Computed values

Al6As5Sb (space group P-4m2) by LDA => unit-cell volume (12 atoms) 281.8 Å³, volume per atom 23.49 Å³
Na3HI2 (space group P4/mmm) by PET-OMat-S+D3(BJ) (machine-learned potential) => unit-cell volume 184.3 Å³, number of formula units Z 1, volume per atom 30.72 Å³
Hf2BiN (space group P63/mmc) by r2SCAN => unit-cell volume (Z = 2) 140.7 Å³
F6HfSr (space group R-3m) by r2SCAN => unit-cell volume (hexagonal axes) 337.7 Å³, number of atoms in the cell 24
CuHfPd (space group I4mm) by r2SCAN => unit-cell volume 95.40 Å³, number of atoms in the cell 6
Fe5NiGa2 (space group I4/mmm) by r2SCAN+rVV10 => unit-cell volume 189.5 Å³, number of atoms in the cell 16, volume per atom 11.84 Å³
Al2In2NP3 (space group Pmm2) by GFN1-xTB (tight binding) => unit-cell volume (Z = 1) 169.2 Å³
Al2GaInN4 (space group C2/m) by r2SCAN => unit-cell volume 154.7 Å³, number of formula units Z 2, volume per atom 9.666 Å³
ordered W0.25Mo0.75 (space group Fm-3m) by LDA => unit-cell volume (16 atoms) 242.4 Å³
K3Ni2Cl2F5 (space group I4/mmm) by r2SCAN => unit-cell volume (Z = 2) 389.8 Å³
C3GePb4 (space group Pmm2) by rev-vdW-DF2 => unit-cell volume 176.7 Å³, number of formula units Z 1
Ga4P3As (space group Amm2) by GFN1-xTB (tight binding) => unit-cell volume 365.2 Å³, number of formula units Z 2, volume per atom 22.83 Å³
K5Na2Se (space group P-3m1) by r2SCAN => unit-cell volume 458.2 Å³, number of formula units Z 1
ClCsO3 (space group R3m) by r2SCAN0 => unit-cell volume (hexagonal axes, 15 atoms) 290.7 Å³
Sc2Se2Te (space group R3m) by optPBE-vdW => unit-cell volume (hexagonal axes) 401.1 Å³, number of atoms in the cell 15
In3Na3Se8U (space group R-3m) by r2SCAN+rVV10 => unit-cell volume (hexagonal axes, Z = 3) 1148 Å³
CaO6Rb2Se2 (space group R-3m) by r2SCAN => unit-cell volume (hexagonal axes, Z = 3) 582.1 Å³
ordered Cs0.5Rb0.5Li2As0.5P0.5 (space group Pmm2) by PBEsol+D3(BJ) => unit-cell volume (8 atoms) 183.7 Å³
Ca3Pb (space group Pm-3m) by PET-OMAD-S (machine-learned potential) => unit-cell volume 124.7 Å³, number of atoms in the cell 4
AgSe2Y (space group P-3m1) by r2SCAN => unit-cell volume (Z = 1) 96.44 Å³
CaO6SrZr2 (space group Imm2) by MACE-MPA-0 (machine-learned potential) => unit-cell volume 280.0 Å³, number of formula units Z 2
IrPt3Sb4 (space group P-3m1) by r2SCAN => unit-cell volume (Z = 1) 164.3 Å³
HfSiTi (space group F-43m) by LDA (remark: doubtful) => unit-cell volume (Z = 4) 228.7 Å³
H6Na2O6Sn (space group R-3) by r2SCAN+rVV10 => unit-cell volume (hexagonal axes) 416.2 Å³, number of atoms in the cell 45
W (space group Fd-3m) by vdW-DF3-opt2 => unit-cell volume 396.9 Å³, number of atoms in the cell 24
Yb (space group Fm-3m) by OFR2 => unit-cell volume 133.0 Å³, number of atoms in the cell 4
ScSi2 (space group Cmcm) by HSE06 => unit-cell volume (12 atoms) 199.4 Å³
K3Na3O2S (space group Cm) by MACE-MPA-0 (machine-learned potential) => unit-cell volume (18 atoms) 450.9 Å³
BaGd2NiO5 (space group Immm) by r2SCAN+U => unit-cell volume 253.8 Å³, number of atoms in the cell 18, volume per atom 14.10 Å³
rock-salt MgS (space group Fm-3m) by r2SCAN => unit-cell volume 140.1 Å³, number of formula units Z 4, volume per atom 17.52 Å³
Cs2PdSe2 (space group Immm) by PET-OMAD-S (machine-learned potential) => unit-cell volume 311.2 Å³, number of formula units Z 2
YSi2 (space group P6/mmm) by PBEsol => unit-cell volume (3 atoms) 55.84 Å³